Computed values

With r2SCAN+rVV10, we obtain for Ba2Cu2PuSe5 (C2/m) an occupied Pu 5f band centre relative to the VBM of -1.56 eV, an occupation n_4p per Se atom of 4.9 and an occupied Se 4p band centre relative to the VBM of -2.71 eV.
With r2SCAN+rVV10, we obtain for monoclinic KCeGeS4 (P21) an occupied Ge 4s band centre relative to the VBM of -11.09 eV, an occupation n_4p per Ge atom of 2.2, an occupation n_3p per S atom of 4.7 and an occupied S 3p band centre relative to the VBM of -3.17 eV.
With r2SCAN+rVV10, we obtain for rhombohedral RbLaSe2 (R-3m) an occupied Se 4p band centre relative to the VBM of -1.01 eV.
Calculations on orthorhombic RbIn2SnBr5 (Cmc21) with r2SCAN+rVV10 yield an occupied Sn 5s band centre relative to the VBM of -5.35 eV, an occupation n_5p per Sn atom of 1.4, an occupation n_4p per Br atom of 5.4 and an occupied Br 4p band centre relative to the VBM of -2.55 eV.
Calculations on monoclinic TlH4Cl (C2/m) with r2SCAN+rVV10 yield an occupied Cl 3p band centre relative to the VBM of -1.71 eV.
Calculations on rhombohedral RbGdS2 (R-3m) with r2SCAN+rVV10 yield an occupied S 3p band centre relative to the VBM of -1.33 eV.
With r2SCAN+rVV10, we obtain for orthorhombic FrLaMnTe3 (Cmcm) an occupied Te 5s band centre relative to the VBM of -9.97 eV, an occupation n_5p per Te atom of 4.8 and an occupied Te 5p band centre relative to the VBM of -1.44 eV.
Calculations on triclinic MnAl2SeS3 (P1) with r²SCAN yield an occupied S 3p band centre relative to the VBM of -2.57 eV.